Simulation summary

Calculations on wurtzite-stannite Cu2HgGeS4 (T = 300 K) with r2SCAN yield a median phonon MFP for thermal transport of 100 nm, a median group velocity of heat-carrying phonons of 1.9 km s⁻¹ and a median relaxation time τ of the heat carriers of 48 ps.

With r2SCAN, we obtain for YNiSi (No. 62) (T = 600 K) a median phonon MFP for thermal transport of 17 nm, a median group velocity of heat-carrying phonons of 3.3 km s⁻¹ and a median relaxation time τ of the heat carriers of 4.1 ps.

Calculations on D88 Zr5Si3 (T = 600 K) with r2SCAN yield a median phonon MFP for thermal transport of 48 nm, a median group velocity of heat-carrying phonons of 3.6 km s⁻¹ and a median relaxation time τ of the heat carriers of 14 ps.

With r2SCAN, we obtain for LaSb5O12 (No. 166) (T = 600 K) a median phonon MFP for thermal transport of 19 nm, a median group velocity of heat-carrying phonons of 2.7 km s⁻¹ and a median relaxation time τ of the heat carriers of 7.3 ps.

Calculations on γ-Nb4N3 (I4/mmm) (at 600 K) with r2SCAN yield a median phonon MFP for thermal transport of 13 nm, a median group velocity of heat-carrying phonons of 2.6 km s⁻¹ and a median relaxation time τ of the heat carriers of 5.9 ps.

Calculations on Li4Al3Ge3O12Br (No. 218) (T = 600 K) with r2SCAN yield a median phonon MFP for thermal transport of 41 nm, a median group velocity of heat-carrying phonons of 2.8 km s⁻¹ and a median relaxation time τ of the heat carriers of 12 ps.

Calculations on MnCr2O8 (No. 147) (T = 300 K) with r²SCAN+U+rVV10 yield a median phonon MFP for thermal transport of 29 nm, a median group velocity of heat-carrying phonons of 2.9 km s⁻¹ and a median relaxation time τ of the heat carriers of 8.9 ps.

With r²SCAN+U, we obtain for YVF7 (No. 14) (T = 300 K) a median phonon MFP for thermal transport of 15 nm, a median group velocity of heat-carrying phonons of 3.0 km s⁻¹ and a median relaxation time τ of the heat carriers of 4.2 ps.

Calculations on chlorosodalite (Na4Al3Si3O12Cl) (T = 300 K) with r2SCAN yield a median phonon MFP for thermal transport of 75 nm, a median group velocity of heat-carrying phonons of 3.2 km s⁻¹ and a median relaxation time τ of the heat carriers of 17 ps.

Calculations on chromium dinitride (No. 187) (T = 600 K) with r2SCAN yield a median phonon MFP for thermal transport of 54 nm, a median group velocity of heat-carrying phonons of 6.1 km s⁻¹ and a median relaxation time τ of the heat carriers of 8.2 ps.

Calculations on ZrB12 (Fm-3m) (at 600 K) with r2SCAN yield a median phonon MFP for thermal transport of 2.7 nm, a median group velocity of heat-carrying phonons of 5.8 km s⁻¹ and a median relaxation time τ of the heat carriers of 0.48 ps.

Calculations on CsGdS2 (No. 166) (T = 600 K) with r²SCAN+rVV10 yield a median phonon MFP for thermal transport of 12 nm, a median group velocity of heat-carrying phonons of 2.0 km s⁻¹ and a median relaxation time τ of the heat carriers of 5.3 ps.